DFT results

Task: estimate the DFT-r2SCAN result for orthorhombic Sc<sub>3</sub>Au<sub>2</sub>Zn<sub>9</sub> in Immm.
Answer: energy above hull 50 meV/atom, cohesive energy 2.67 eV/atom, states at Fermi level 0.49 per eV per atom, unenhanced Sommerfeld coefficient 16.1 mJ/(mol K²), density 7.98 g/cm³ and formation energy with spin-orbit coupling -0.379 eV/atom

Task: estimate the r2SCAN+rVV10 result for orthorhombic Th<sub>5</sub>GeSe<sub>4</sub> in Immm.
Answer: energy above hull 5 meV/atom, cohesive energy 6.28 eV/atom, states at Fermi level 0.64 per eV per atom, unenhanced Sommerfeld coefficient 15.1 mJ/(mol K²), density 9.74 g/cm³ and formation energy with spin-orbit coupling -1.602 eV/atom

Task: estimate the DFT-r2SCAN result for hexagonal Hf<sub>4</sub>AlC<sub>2</sub>Sb in P-6m2.
Answer: energy above hull 44 meV/atom, cohesive energy 6.64 eV/atom, states at Fermi level 0.28 per eV per atom, unenhanced Sommerfeld coefficient 5.36 mJ/(mol K²), density 10.88 g/cm³ and formation energy with spin-orbit coupling -0.788 eV/atom

Q: What does DFT-r2SCAN give for tetragonal BaZn<sub>12</sub> in I4/mmm?
A: The energy above hull is 109 meV/atom, the cohesive energy is 1.62 eV/atom, the states at Fermi level is 0.27 per eV per atom, the unenhanced Sommerfeld coefficient is 8.2 mJ/(mol K²) and the density is 7.09 g/cm³.

Q: What does r2SCAN+U give for monoclinic Cs<sub>5</sub>U<sub>2</sub>F<sub>12</sub> in C2/m?
A: The energy above hull is 19 meV/atom, the states at Fermi level is 0.59 per eV per atom, the unenhanced Sommerfeld coefficient is 26.4 mJ/(mol K²), the density is 5.37 g/cm³ and the states at Fermi level with spin-orbit coupling is 0.59 per eV per atom.

Task: estimate the DFT-r2SCAN result for ScPd4Ga3 in R-3m.
Answer: energy above hull 55 meV/atom, cohesive energy 4.35 eV/atom, states at Fermi level 0.38 per eV per atom, unenhanced Sommerfeld coefficient 7.20 mJ/(mol K²) and density 9.24 g/cm³

Q: What does DFT-r2SCAN give for Ba2In2Sn3 in C2/m?
A: The energy above hull is 77 meV/atom, the cohesive energy is 3.22 eV/atom, the states at Fermi level is 0.39 per eV per atom, the unenhanced Sommerfeld coefficient is 6.44 mJ/(mol K²), the density is 6.28 g/cm³ and the formation energy with spin-orbit coupling is -0.556 eV/atom.

Task: estimate the DFT-r2SCAN result for La3IrGa in P-1.
Answer: energy above hull 59 meV/atom, cohesive energy 4.98 eV/atom, states at Fermi level 0.74 per eV per atom, unenhanced Sommerfeld coefficient 8.75 mJ/(mol K²), density 7.71 g/cm³ and formation energy with spin-orbit coupling -0.616 eV/atom

Task: estimate the DFT-r2SCAN result for orthorhombic RuCuZn<sub>4</sub> in Cmmm.
Answer: energy above hull 106 meV/atom, cohesive energy 2.73 eV/atom, states at Fermi level 0.35 per eV per atom, unenhanced Sommerfeld coefficient 4.92 mJ/(mol K²) and density 7.30 g/cm³

Task: estimate the DFT-r2SCAN result for Ba4AuIn3 in P4/mmm.
Answer: energy above hull 62 meV/atom, cohesive energy 2.92 eV/atom, states at Fermi level 0.66 per eV per atom, unenhanced Sommerfeld coefficient 12.32 mJ/(mol K²), density 6.13 g/cm³ and formation energy with spin-orbit coupling -0.568 eV/atom

Task: estimate the DFT-r2SCAN result for Hf3Zn4Al2 in C2/m.
Answer: energy above hull 11 meV/atom, cohesive energy 3.95 eV/atom, states at Fermi level 0.37 per eV per atom, unenhanced Sommerfeld coefficient 7.92 mJ/(mol K²), density 9.36 g/cm³ and formation energy with spin-orbit coupling -0.374 eV/atom

Task: estimate the DFT-r2SCAN result for tetragonal Ca<sub>2</sub>Cu<sub>4</sub>SnGe<sub>3</sub> in P-4m2.
Answer: energy above hull 47 meV/atom, cohesive energy 3.81 eV/atom, states at Fermi level 0.35 per eV per atom, unenhanced Sommerfeld coefficient 8.2 mJ/(mol K²), density 6.14 g/cm³ and formation energy with spin-orbit coupling -0.348 eV/atom

Q: What does r2SCAN+rVV10 give for orthorhombic La<sub>5</sub>Zn<sub>2</sub>O<sub>2</sub> in Ima2?
A: The energy above hull is 74 meV/atom, the cohesive energy is 4.82 eV/atom, the states at Fermi level is 0.54 per eV per atom, the unenhanced Sommerfeld coefficient is 11.43 mJ/(mol K²) and the density is 6.09 g/cm³.

Task: estimate the DFT-r2SCAN result for tetragonal TmZrSb in I4/mmm.
Answer: energy above hull 0.0 meV/atom, states at Fermi level 0.93 per eV per atom, unenhanced Sommerfeld coefficient 6.60 mJ/(mol K²), density 8.57 g/cm³, net moment without 4f moments 0.19 μB per formula unit and formation energy with spin-orbit coupling -0.894 eV/atom

Q: What does DFT-r2SCAN give for hexagonal CeCuAl in P-62m?
A: The energy above hull is 5 meV/atom, the cohesive energy is 4.18 eV/atom, the states at Fermi level is 0.96 per eV per atom, the unenhanced Sommerfeld coefficient is 6.81 mJ/(mol K²) and the density is 6.34 g/cm³.

Q: What does DFT-r2SCAN give for cubic PdPtIn<sub>2</sub> in Fm-3m?
A: The energy above hull is 60 meV/atom, the cohesive energy is 4.19 eV/atom, the states at Fermi level is 0.31 per eV per atom, the unenhanced Sommerfeld coefficient is 2.92 mJ/(mol K²), the density is 12.56 g/cm³ and the formation energy with spin-orbit coupling is -0.523 eV/atom.

Q: What does DFT-r2SCAN give for orthorhombic Cr<sub>3</sub>Ir<sub>5</sub> in Amm2?
A: The energy above hull is 7 meV/atom, the cohesive energy is 6.00 eV/atom, the states at Fermi level is 0.61 per eV per atom, the unenhanced Sommerfeld coefficient is 11.52 mJ/(mol K²), the density is 16.96 g/cm³ and the formation energy with spin-orbit coupling is -0.243 eV/atom.

Task: estimate the DFT-r2SCAN result for rhombohedral SrNiSn<sub>2</sub> in R-3m.
Answer: energy above hull 46 meV/atom, cohesive energy 3.72 eV/atom, states at Fermi level 0.35 per eV per atom, unenhanced Sommerfeld coefficient 3.28 mJ/(mol K²), density 6.35 g/cm³ and formation energy with spin-orbit coupling -0.472 eV/atom

Task: estimate the DFT-r2SCAN result for tetragonal Sc<sub>2</sub>IrPt<sub>3</sub>Si<sub>4</sub> in P-4m2.
Answer: energy above hull 33 meV/atom, cohesive energy 6.14 eV/atom, states at Fermi level 0.38 per eV per atom, unenhanced Sommerfeld coefficient 9.0 mJ/(mol K²), density 10.15 g/cm³ and formation energy with spin-orbit coupling -1.040 eV/atom

Task: estimate the DFT-r2SCAN result for monoclinic Pd<sub>9</sub>Te<sub>4</sub> in P2<sub>1</sub>/c.
Answer: energy above hull 7 meV/atom, cohesive energy 3.85 eV/atom, states at Fermi level 0.36 per eV per atom, unenhanced Sommerfeld coefficient 11.0 mJ/(mol K²), density 10.29 g/cm³ and formation energy with spin-orbit coupling -0.303 eV/atom
As measured, it has a density of 10.25 g/cm³ (telluropalladinite, directly measured, synthetic sample).

Task: estimate the r2SCAN+rVV10 result for tetragonal Ba<sub>2</sub>AgAu<sub>3</sub>Sb<sub>4</sub> in P-4m2.
Answer: energy above hull 4 meV/atom, cohesive energy 3.68 eV/atom, states at Fermi level 0.38 per eV per atom, unenhanced Sommerfeld coefficient 8.9 mJ/(mol K²), density 9.17 g/cm³ and formation energy with spin-orbit coupling -0.655 eV/atom

Task: estimate the DFT-r2SCAN result for hexagonal Y<sub>2</sub>ScCu<sub>6</sub> in P6/mmm.
Answer: energy above hull 46 meV/atom, cohesive energy 4.16 eV/atom, states at Fermi level 0.61 per eV per atom, unenhanced Sommerfeld coefficient 12.87 mJ/(mol K²) and density 6.44 g/cm³

Task: estimate the DFT-r2SCAN result for monoclinic Ti<sub>4</sub>GeSb<sub>7</sub> in Pm.
Answer: energy above hull 51 meV/atom, cohesive energy 3.74 eV/atom, states at Fermi level 0.36 per eV per atom, unenhanced Sommerfeld coefficient 10.1 mJ/(mol K²), density 7.29 g/cm³ and formation energy with spin-orbit coupling -0.372 eV/atom

Task: estimate the DFT-r2SCAN result for tetragonal SrAu<sub>9</sub>Zn<sub>2</sub> in I4<sub>1</sub>/amd.
Answer: energy above hull 15 meV/atom, cohesive energy 3.28 eV/atom, states at Fermi level 0.31 per eV per atom, unenhanced Sommerfeld coefficient 8.8 mJ/(mol K²), density 14.58 g/cm³ and formation energy with spin-orbit coupling -0.320 eV/atom

Q: What does DFT-r2SCAN give for tetragonal V<sub>2</sub>Rh<sub>3</sub>Zn in P4/mmm?
A: The energy above hull is 26 meV/atom, the cohesive energy is 4.98 eV/atom, the states at Fermi level is 0.62 per eV per atom, the unenhanced Sommerfeld coefficient is 8.76 mJ/(mol K²) and the density is 9.75 g/cm³.

Q: What does DFT-r2SCAN give for WCr in Pm-3m?
A: The energy above hull is 144 meV/atom, the cohesive energy is 5.58 eV/atom, the states at Fermi level is 0.47 per eV per atom, the unenhanced Sommerfeld coefficient is 2.20 mJ/(mol K²), the density is 14.35 g/cm³ and the formation energy with spin-orbit coupling is 0.150 eV/atom.

Q: What does r2SCAN+U give for monoclinic LiV<sub>6</sub>O<sub>13</sub> in C2/m?
A: The energy above hull is 42 meV/atom, the states at Fermi level is 0.09 per eV per atom, the unenhanced Sommerfeld coefficient is 4.4 mJ/(mol K²) and the density is 3.84 g/cm³.

Q: What does DFT-r2SCAN give for orthorhombic Ni<sub>2</sub>Pt in Cmcm?
A: The energy above hull is 7 meV/atom, the cohesive energy is 5.09 eV/atom, the states at Fermi level is 1.10 per eV per atom, the unenhanced Sommerfeld coefficient is 7.77 mJ/(mol K²), the density is 14.07 g/cm³ and the formation energy with spin-orbit coupling is -0.092 eV/atom.

Q: What does DFT-r2SCAN give for monoclinic Y<sub>2</sub>GeSi in P2<sub>1</sub>/m?
A: The energy above hull is 7 meV/atom, the cohesive energy is 5.13 eV/atom, the states at Fermi level is 0.46 per eV per atom, the unenhanced Sommerfeld coefficient is 4.32 mJ/(mol K²) and the density is 5.20 g/cm³.

Q: What does DFT-r2SCAN give for tetragonal Sr<sub>3</sub>Ca<sub>12</sub>Y in P4/mmm?
A: The energy above hull is 40 meV/atom, the cohesive energy is 2.12 eV/atom, the states at Fermi level is 1.04 per eV per atom, the unenhanced Sommerfeld coefficient is 39.4 mJ/(mol K²) and the density is 1.93 g/cm³.

Task: estimate the DFT-r2SCAN result for orthorhombic Sc<sub>2</sub>IrPtAl<sub>4</sub> in Amm2.
Answer: energy above hull 40 meV/atom, cohesive energy 5.38 eV/atom, states at Fermi level 0.52 per eV per atom, unenhanced Sommerfeld coefficient 9.76 mJ/(mol K²), density 7.03 g/cm³ and formation energy with spin-orbit coupling -0.973 eV/atom

Task: estimate the DFT-r2SCAN result for monoclinic Mn<sub>3</sub>Au<sub>11</sub> in C2/m.
Answer: energy above hull 3 meV/atom, cohesive energy 3.59 eV/atom, states at Fermi level 0.29 per eV per atom, unenhanced Sommerfeld coefficient 9.5 mJ/(mol K²), density 16.24 g/cm³ and formation energy with spin-orbit coupling -0.217 eV/atom